## C12H22N6O10 (space group P-1)
r²SCAN+rVV10 results
single-crystal elastic constant C24: -2.0 GPa
single-crystal elastic constant C25: 2.3 GPa
single-crystal elastic constant C26: 1.5 GPa
single-crystal elastic constant C34: 3.0 GPa
single-crystal elastic constant C35: -1.0 GPa
single-crystal elastic constant C36: 0.1 GPa

## Co2Al3 (space group I4/mmm)
r2SCAN results
single-crystal elastic constant C11: 252 GPa
single-crystal elastic constant C12: 124 GPa
single-crystal elastic constant C13: 110 GPa
single-crystal elastic constant C33: 258 GPa
single-crystal elastic constant C44: 132 GPa
single-crystal elastic constant C66: 126 GPa

## Pd6PtAu (space group P4/mmm)
r2SCAN results
single-crystal elastic constant C11: 234 GPa
single-crystal elastic constant C12: 163 GPa
single-crystal elastic constant C13: 168 GPa
single-crystal elastic constant C33: 232 GPa
single-crystal elastic constant C44: 68.1 GPa
single-crystal elastic constant C66: 73.6 GPa

## HfNi4P2 (space group P42/mnm)
r2SCAN results
single-crystal elastic constant C11: 303 GPa
single-crystal elastic constant C12: 154 GPa
single-crystal elastic constant C13: 176 GPa
single-crystal elastic constant C33: 332 GPa
single-crystal elastic constant C44: 102 GPa
single-crystal elastic constant C66: 88.5 GPa

## Ag2AuIn (space group I-4m2)
r2SCAN results
single-crystal elastic constant C11: 125 GPa
single-crystal elastic constant C12: 82.6 GPa
single-crystal elastic constant C13: 101 GPa
single-crystal elastic constant C33: 115 GPa
single-crystal elastic constant C44: 41.9 GPa
single-crystal elastic constant C66: 24.8 GPa

## TaIr (space group Pmma)
r2SCAN results
single-crystal elastic constant C44: 68.6 GPa
single-crystal elastic constant C66: 90.7 GPa

## BaYFeO4 (space group Pnma)
r²SCAN+U results
single-crystal elastic constant C44: 59.8 GPa
single-crystal elastic constant C55: 64.3 GPa
single-crystal elastic constant C66: 60.5 GPa

## C13H9BF2N2O (space group Cc)
r²SCAN+rVV10 results
single-crystal elastic constant C46: 3.4 GPa

## Ag2P7 (space group C2/m)
r2SCAN results
single-crystal elastic constant C44: 28.9 GPa
single-crystal elastic constant C55: 38.0 GPa
single-crystal elastic constant C66: 35.5 GPa
single-crystal elastic constant C15: 15.4 GPa
single-crystal elastic constant C25: -5.6 GPa
single-crystal elastic constant C35: 16.2 GPa

## LiHoP4O12 (space group C2/c)
r2SCAN results
single-crystal elastic constant C11: 136 GPa
single-crystal elastic constant C12: 12.0 GPa
single-crystal elastic constant C13: 39.0 GPa
single-crystal elastic constant C22: 143 GPa
single-crystal elastic constant C23: 35.8 GPa
single-crystal elastic constant C33: 115 GPa

## Zr6NiP2 (space group P-62m)
r2SCAN results
single-crystal elastic constant C11: 231 GPa
single-crystal elastic constant C12: 93.0 GPa
single-crystal elastic constant C13: 87.1 GPa
single-crystal elastic constant C33: 217 GPa
single-crystal elastic constant C44: 84.5 GPa

## C14H11DyN2O11 (space group P-1)
r²SCAN+rVV10 results
single-crystal elastic constant C44: 8.4 GPa
single-crystal elastic constant C55: 12.6 GPa
single-crystal elastic constant C66: 18.6 GPa
single-crystal elastic constant C14: -5.0 GPa
single-crystal elastic constant C15: 0.6 GPa
single-crystal elastic constant C16: -8.9 GPa